DFT results

crystal  space group  method  result
Cd₂Zn₂SSe₃  No. 156  WC  unit cell volume 194.2 Å³; number of formula units Z 1
TaV₂C₂  No. 166  r2SCAN  unit cell volume (hexagonal axes) 166.0 Å³; number of atoms in the cell 15
Ta₃Mo₂  No. 139  PET-MAD-S 1.6 (machine-learned potential)  unit cell volume 171.0 Å³; number of formula units Z 2; volume per atom 17.10 Å³
B20 PtAl  No. 198  HSE06  unit cell volume 115.6 Å³; number of atoms in the cell 8
Lu4MgCo2Cd2  P2/m  r2SCAN  unit cell volume (Z = 1) 194.1 Å³
CsSbSe₂  No. 14  r2SCAN  unit cell volume (16 atoms) 590.2 Å³
Ag₂CuAl  No. 119  r2SCAN  unit cell volume (8 atoms) 120.9 Å³
Lu₂IrAl₃  No. 194  r2SCAN  unit cell volume (12 atoms) 217.6 Å³; volume per atom 18.13 Å³
calcium tantalum oxynitride  No. 9  HSE06  unit cell volume 250.6 Å³; number of formula units Z 4
ZrSiN₂O  No. 9  PBEsol  unit cell volume 306.4 Å³; number of atoms in the cell 20; volume per atom 15.32 Å³
Y₂PdO₄  No. 139  MACE-MPA-0 (machine-learned potential)  unit cell volume 187.6 Å³; number of atoms in the cell 14
PbSi₄CGe₄  No. 160  r2SCAN  unit cell volume (hexagonal axes) 629.3 Å³; number of atoms in the cell 30
K2Mn2C12O12·2H2O  P21/c  r2SCAN  unit cell volume (68 atoms) 763.6 Å³; volume per atom 11.23 Å³
titanium dioxide  No. 154  MACE-MPA-0+D3(BJ) (machine-learned potential)  unit cell volume (Z = 3) 167.9 Å³; volume per atom 18.66 Å³
Ba₃CdO₄  No. 65  r²SCAN+D3(BJ)  unit cell volume (16 atoms) 306.4 Å³
BeAgAuSiS₄  No. 82  r2SCAN  unit cell volume (Z = 2) 303.0 Å³